Calculated properties

Task: estimate the r²SCAN result for Zr2AgIn5 (Pbam).
Answer: nearest neighbours (Ag–In) 2.98 Å and nearest neighbours (Zr–In) 3.06 Å

Q: What does r2SCAN+rVV10 give for K3Bi2PuSe6 (C2/m)?
A: The mean Bader charge (K) is 0.80 e, the mean Bader charge (Bi) is 1.20 e, the mean Bader charge (Pu) is 1.74 e and the mean Bader charge (Se) is -1.09 e.

Q: What does r²SCAN give for LaZn2Sn2 (I4/mmm)?
A: The field gradient Vzz (La) is 5.33 ×10²¹ V/m², the field gradient's asymmetry (La) is 0.00, the quadrupole coupling size (La) is 26.5 MHz, the highest NQR line (La) is 5.68 MHz, the field gradient Vzz (Zn) is -1.59 ×10²¹ V/m² and the field gradient's asymmetry (Zn) is 0.00.

Q: What does r2SCAN+rVV10 give for C<sub>10</sub>H<sub>8</sub>CoN<sub>2</sub>O<sub>6</sub>V<sub>2</sub> (P-1)?
A: The mean electron mass is 12.00 m_e.

Task: estimate the r²SCAN result for MoPd<sub>2</sub>Au (R3m).
Answer: resistivity times mean free path along worst axis 15.4 ×10⁻¹⁶ Ω m²

Task: estimate the r2SCAN+rVV10 result for a (100)-oriented monoclinic InPSe2S2 surface (C2) (terminated by S over Se).
Answer: tensile surface stress averaged over directions -0.4 N/m

Task: estimate the r2SCAN with spin–orbit coupling result for CeAl<sub>4</sub>C<sub>4</sub> (I4/m).
Answer: valence spin splitting 0.00 meV, valence spin splitting coefficient α 0.00 eV Å, conduction spin splitting 0.00 meV and conduction spin splitting coefficient α 0.00 eV Å

Q: What does r2SCAN+rVV10 give for LaCuSnSe3 (P21/m)?
A: The bulk over shear modulus is 2.07, the longitudinal sound speed is 3.52 km/s, the transverse sound speed is 1.91 km/s, the mean sound speed is 2.13 km/s, the Debye temperature is 214 K and the minimum lattice thermal conductivity is 0.47 W/(m K).

Task: estimate the r2SCAN with HSE06 band edges result for magnesium on the aluminum site in ZnAlON (Pmc2<sub>1</sub>) (remark: further charges may be stable).
Answer: transition level above valence band (0/-1) 0.99 eV and transition level below conduction band (0/-1) 2.45 eV

Task: estimate the r²SCAN result for La5AuGa4 (P4/mmm).
Answer: shear modulus 25.3 GPa, Young's modulus 66.2 GPa, Poisson ratio 0.31, density 7.25 g/cm³, hydrostatic bulk modulus 58.3 GPa and universal anisotropy index 0.69

Task: estimate the r2SCAN+rVV10 result for BaBiAuTe<sub>3</sub> (P2<sub>1</sub>/m).
Answer: elastic constant (C11) 40.4 GPa, elastic constant (C12) 27.1 GPa, elastic constant (C13) 25.8 GPa, elastic constant (C22) 74.1 GPa, elastic constant (C23) 19.8 GPa and elastic constant (C33) 63.0 GPa

Task: estimate the r²SCAN result for Dy<sub>3</sub>TaO<sub>7</sub> (C222<sub>1</sub>) (remark: signs depend on the cell's orientation).
Answer: Pockels coefficient (r41) 0.70 pm/V, Pockels coefficient (r63) -0.47 pm/V and Pockels coefficient (r52) 0.07 pm/V

Q: What does r²SCAN give for HfCo<sub>6</sub>Zn<sub>5</sub> (Cmmm)?
A: The states at the Fermi level is 0.57 per eV per atom.

Task: estimate the r2SCAN+rVV10 result for the (010) facet of Rb<sub>3</sub>Cu<sub>2</sub>Cl<sub>7</sub> (Ccce) (Cl termination above Rb, from the bulk band edges).
Answer: surface electron affinity 4.39 eV

Q: What does r2SCAN, for the best-conducting or the mean polarisation give for 2H-tantalum disulfide (P6<sub>3</sub>/mmc) (wavelength: 800, thickness: 10)?
A: The energy of the lowest plasmon for the best-conducting or the mean polarisation is 1.12 eV.

Q: What does r2SCAN+rVV10 give for LaMgInBi<sub>3</sub> (P2<sub>1</sub>/m)?
A: The reflectance (450 nm) is 56 %, the reflectance (550 nm) is 54 %, the reflectance (633 nm) is 52 % and the reflectance (650 nm) is 52 %.